| Crystal | Symmetry | Case | Theory | Lowest zone-centre optic phonon frequency in PBEsol (negative values denote imaginary modes) [cm^-1] | PBEsol wavenumber of the highest mode at q = 0 with no LO-TO correction [cm^-1] | PBEsol frequency of the softest cell-doubling mode (negative values denote imaginary modes) [cm^-1] | Most negative phonon frequency (PBEsol, 0 if no imaginary modes) [cm^-1] | ω_max (PBEsol phonons) [cm^-1] |
|---|---|---|---|---|---|---|---|---|
| CsBaAs | P4/nmm | element: Ba | PBEsol, harmonic | 21 | 124 | -12 | -12 | 150 |